Calculated properties

Experimentally, InP (zincblende, F-43m) at ambient pressure has an electron mass of 0.078 m_e.
Q: What does PBEsol+D3(BJ) give for cubic InP (space group F-43m, #216) (at 4 GPa)?
A: The conduction-band effective mass is 0.08 m_0.

Task: estimate the r²SCAN result for LaMoN₃ (space group R3c, #161) (remark: without LO-TO splitting).
Answer: highest optical phonon frequency at Γ 942 cm^-1

Task: estimate the phonons alone in r2SCAN, at 300 K result for CsLaHg4 (space group P6/mmm).
Answer: electron MFP at 300 K from r²SCAN 4.1 nm

Task: estimate the GGA-PBE result for Li₂BaMg₂Si₂ (space group R-3m, #166).
Answer: G-modulus 31 GPa and Young modulus 75 GPa

Q: What does GGA-PBEsol give for hexagonal close-packed Mg (+3% biaxial strain in the (0001) plane, other dimensions held)?
A: The average nearest-neighbor distance is 3.191 angstrom, the d_min(Mg–first shell) is 3.191 angstrom and the distance from Mg to its farthest first-shell neighbor is 3.277 angstrom.

In the lab, unstrained NbC (Fm-3m) shows a zone-centre TO phonon of 17 THz (zone-centre optical mode, TO and LO not distinguished).
Task: estimate the MEAM (force field) result for rock-salt NbC (+1.6% biaxial strain in the (111) plane) (remark: without LO-TO splitting).
Answer: highest optical phonon frequency at Γ 540 cm^-1

Q: What does LDA give for a sheet of In₂Te₃ (two layers, parallel, Te over Te)?
A: The density of states within about 0.2 eV of the Fermi energy is 0.453 states/eV per atom.

Q: What does r2SCAN, for the best-conducting or the mean polarisation give for Th₂CSb (space group R-3m, #166)?
A: The lowest plasmon excitation energy (polarization-averaged or polarized along the best-conducting direction) is 14.92 eV.